Computed values

Ba4Te3 [R-3m] by r2SCAN+rVV10 → elongation of the equilibrium shape 1, flatness of the equilibrium shape 1.13, mean surface energy of the equilibrium shape 0.37 J/m², formation energy of a 5 nm particle -1.601 eV per atom
RbNb5O13 [P2/c] by r²SCAN (remark: with most of the surface rearranged) → elongation of the equilibrium shape 1.16, flatness of the equilibrium shape 1.63, share of the equilibrium shape on its main form of face 35 %, mean surface energy of the equilibrium shape 0.67 J/m², formation energy of a 5 nm particle -2.776 eV per atom, sphericity of the equilibrium shape 0.88
Fe5Co2 [R-3m] by r²SCAN → elongation of the equilibrium shape 1.02, flatness of the equilibrium shape 1, mean surface energy of the equilibrium shape 2.763 J/m², formation energy of a 5 nm particle 0.100 eV per atom, sphericity of the equilibrium shape 0.97
LaAuGe [P63mc] by r2SCAN+rVV10 → elongation of the equilibrium shape 1, flatness of the equilibrium shape 1.157, mean surface energy of the equilibrium shape 1.26 J/m², formation energy of a 5 nm particle -0.737 eV per atom, sphericity of the equilibrium shape 0.94
Sb2AsS2 [C2/m] by r2SCAN+D4 → elongation of the equilibrium shape 1.16, flatness of the equilibrium shape 1.9, share of the equilibrium shape on its main form of face 38 %, mean surface energy of the equilibrium shape 0.39 J/m², formation energy of a 5 nm particle -0.136 eV per atom, sphericity of the equilibrium shape 0.85
zinc blende mercury(II) telluride by r2SCAN+rVV10 → elongation of the equilibrium shape 1, flatness of the equilibrium shape 1, share of the equilibrium shape on its main form of face 53 %, mean surface energy of the equilibrium shape 0.25 J/m², formation energy of a 5 nm particle -0.091 eV per atom, sphericity of the equilibrium shape 0.93
BiSc6Te5 [C2/m] by r2SCAN+rVV10 → elongation of the equilibrium shape 1, flatness of the equilibrium shape 1, mean surface energy of the equilibrium shape 0.58 J/m², formation energy of a 5 nm particle -1.085 eV per atom, sphericity of the equilibrium shape 0.81
Ta4Mo3Ir [Pmmm] by r²SCAN → elongation of the equilibrium shape 1.01, flatness of the equilibrium shape 1.04, mean surface energy of the equilibrium shape 2.97 J/m², formation energy of a 5 nm particle 0.027 eV per atom, sphericity of the equilibrium shape 0.94
CoSn2 (cobalt distannide) [I4/mcm] by r2SCAN+rVV10 → elongation of the equilibrium shape 1, flatness of the equilibrium shape 1.04, mean surface energy of the equilibrium shape 1.00 J/m², formation energy of a 5 nm particle 0.196 eV per atom
TiTe5 [Cmcm] by r2SCAN+rVV10 → elongation of the equilibrium shape 1.31, flatness of the equilibrium shape 2.24, share of the equilibrium shape on its main form of face 44 %, mean surface energy of the equilibrium shape 0.27 J/m², formation energy of a 5 nm particle -0.330 eV per atom, sphericity of the equilibrium shape 0.80